Simulation summary

ordered Cs₀.₅Rb₀.₅H₂As (No. 6) was studied in r2SCAN meta-GGA, where its mean bond length between the As site and its 2 nearest neighbours equals 1.525 Å.